YbSbO4 in Pnc2 by HSE06 -> magnetic moment 1.00 μB/formula unit
tetragonal Fe4CoAlSi4 in P4mm by r2SCAN (remark: the magnetic order is undecided) -> magnetic moment 0.45 μB/formula unit
WRu4 in Cmcm by r2SCAN -> magnetic moment 0.00 μB/formula unit
monoclinic Mn5O8 in C2/m by HSE06 -> magnetic moment 0.00 μB/formula unit